Computed values

Formula	Space group	Theory	Result
IrO5Sc2	No. 15	HSE	unit-cell volume (Z = 4) 372.8 Å³
Br4Cl2InLu	No. 5	r2SCAN+D3(BJ)	unit cell volume (Z = 2) 495.8 Å³
BaO6Sb2	No. 162	MACE-MPA-0 (machine-learned potential)	volume of the conventional unit cell 148.0 Å³; number of formula units Z 1
Bi2ErIO4	No. 123	r2SCAN+rVV10	conventional cell volume (Z = 1) 143.5 Å³